Simulation summary

hexagonal AlB2N3 in P-6m2, No. 187 / SevenNet-0+D3(BJ) (machine-learned potential) / volume of the unit cell (Z = 2): 119.9 Å³
tetragonal CsKCl2 (cesium potassium chloride) in P4/mmm, No. 123 / GGA-PBEsol / cell volume: 146.9 Å³ / number of formula units Z: 1
Ga2InPAs2 in P3m1 / GFN1-xTB (tight binding) / cell volume V (12 atoms): 290.0 Å³
2H-MoTe2 in P63/mmc, No. 194 / r2SCAN+rVV10 / cell volume (Z = 2): 154.1 Å³
monoclinic ordered Mg0.5Cd0.5Se in C2/m, No. 12 / GGA-PBEsol / cell volume: 342.0 Å³ / number of atoms in the cell: 16
orthorhombic IrSbTe in Pca21, No. 29 / r²SCAN / volume of the conventional unit cell: 268.2 Å³ / number of atoms in the cell: 12
Janus SnSSe in P3m1 / r2SCAN+D3(BJ) (remark: doubtful) / volume of the unit cell (Z = 1): 73.80 Å³
orthorhombic AuAlTeSe in Pmm2, No. 25 / optB88-vdW / cell volume: 103.7 Å³ / number of atoms in the cell: 4 / volume per atom: 25.92 Å³
cubic Mg-Pb compound Mg2Pb in Fm-3m, No. 225 / r²SCAN / volume of the unit cell (12 atoms): 322.5 Å³
tetragonal VTa2NbC4 (vanadium tantalum niobium carbide) in P4/mmm, No. 123 / GGA-PBEsol / unit cell volume (8 atoms): 84.09 Å³
orthorhombic Sc-Ti-Ta compound Sc3TiTa in Pnma, No. 62 / r²SCAN / conventional cell volume (20 atoms): 432.2 Å³
Li4ZrRuO6 in C2 / r²SCAN / conventional cell volume (Z = 2): 229.7 Å³ / volume per atom: 9.570 Å³
monoclinic LiLaEuS3 (lithium lanthanum europium sulfide) in C2/m, No. 12 / r²SCAN / volume of the unit cell (Z = 4): 572.6 Å³
tetragonal Pd-Ni-Zn compound PdNiZn2 in P4/mmm, No. 123 / GGA-PBE / unit cell volume: 53.18 Å³ / number of formula units Z: 1
rhombohedral Hf6W6Bi3Sb (hafnium tungsten bismuth antimonide) in R3, No. 146 / GGA-PBE / unit-cell volume (hexagonal axes, 48 atoms): 942.1 Å³
monoclinic CoCuInSb (cobalt copper indium antimonide) in P2/m, No. 10 / r²SCAN / cell volume V: 140.6 Å³ / number of formula units Z: 2